With r2SCAN, we obtain for Al₄Pt₄Th₃ (Immm, No. 71) a cell volume per atom of 20 Å3/atom.
Calculations on Ga incorporated on the Be sublattice (GaBe) (site 1 of 2) in Be₂MgTe₃ (Cc, No. 9) (site fraction 1/12) with HSE06 yield a substitution energy E_sub of 1.3 eV.
Calculations on MgCu2ZnO4 (Pmm2) with rev-vdW-DF2 yield a mass density of 5.288 g/cm3, a mean NN distance of 1.981 Å, a lattice parameter along the a axis of 5.421 Å, a lattice parameter b of 5.455 Å, a cell parameter along the c axis of 2.981 Å and a mean distance between the copper site and the 4 closest atoms of 1.971 Å.
With r2SCAN, we obtain for Ca3Ta2O8 (Cmce) an E_above_hull of 95 meV per atom, an E_coh per atom of 6.69 eV/atom, a mass density of 5.13 g/cm3 and a formation energy with SOC of -3.240 eV/atom.
Calculations on cubic antiperovskite Ca₃PN with r2SCAN yield a conduction-band Fröhlich electron–phonon coupling constant of 1.28, a conduction-band polaron binding energy of 53 meV, an electron polaron effective mass of 0.48 m0, a Fröhlich coupling constant α for holes of 1.26, a polaron binding energy E_p (holes) of 52 meV and a hole polaron effective mass of 0.52 m0.
With r2SCAN, we obtain for Ga₂NiMgBa (P4/mmm, No. 123) a Drude plasma frequency of 2.78 eV, a root-mean-square Fermi velocity of 4.27 ×10⁵ m/s, an electrical resistivity times electron MFP of 29.9 ×10⁻¹⁶ Ω m², a ħω_p,min of 2.60 eV, a ħω_p (max) of 2.87 eV and a ρ_0λ along the best axis of 27.4 ×10⁻¹⁶ Ω m².
Calculations on NiMnSi (P6₃/mmc, No. 194) with HSE06 yield a magnetic moment per atom of 1.3 Bohr magnetons per atom. In the lab, NiMnSi (orthorhombic Co2P type, Pnma) shows a saturation moment per atom of 0.837 μB (powder, Faraday method).
Calculations on Lu incorporated on the Hf sublattice complexed with Lu incorporated on the Hf sublattice (LuHf–LuHf) in m-hafnium dioxide with HSE06 (remark: the host may rearrange around Lu_Hf–Lu_Hf(+1); a lower state of Lu_Hf–Lu_Hf(+1) may be missing; shallow levels aren't counted) yield a highest stable charge state q_max of 1 e.
Calculations on VB on a GaAs (110) substrate with r2SCAN with HSE06 band edges (remark: this method failed its lab check) yield an E_c − E_F at the interface of 0.34 eV and an E_F − E_v at the interface of 0.89 eV.
Calculations on Li4ZnGa (Cmcm) with r2SCAN yield a r2SCAN plasma frequency of 5.32 eV, a r2SCAN square-wire resistivity ρ (w = 8 nm, T = 300 K) of 28.6 μΩ·cm, a r2SCAN electron-phonon resistivity at 77 K in the Ziman approximation of 3.31 μΩ·cm, a τ_Drude (300 K, r2SCAN) of 7.9 fs, a temperature coefficient of the phonon-limited resistivity at room temperature in r2SCAN of 0.376 % per K and a ρ_max/ρ_min over crystal directions in r2SCAN of 1.34.
Calculations on Y5AuTe4 (I4/m) with r2SCAN+rVV10 yield a ⟨ε_2^inter⟩ (800–2500 nm) of 25.
Calculations on AgPt₃ (P4/mmm, No. 123) with r2SCAN yield an imaginary dielectric function ε_2 (interband only) at 0.5 eV of 119, an imaginary dielectric function ε_2 (interband only) at 0.75 eV of 73, an imaginary dielectric function ε_2 (interband only) at 1 eV of 52, an imaginary dielectric function ε_2 (interband only) at 1.25 eV of 37, an imaginary dielectric function ε_2 (interband only) at 1.5 eV of 32 and an imaginary dielectric function ε_2 (interband only) at 2 eV of 20.